r²SCAN+rVV10 with HSE06 band edges predicts that a cubic GaN (110)/t-HfO2 (100) stack has a barrier height for holes going from GaN to HfO2 of 1.53 eV and a barrier height for electrons going from HfO2 to GaN of -1.77 eV. Experimentally, the interface of GaN with HfO2 has a valence band offset of 0.3 eV (in size) and a conduction band offset of 2.5 eV (HfO2's edge is the higher, plasma oxidation of Hf, XPS).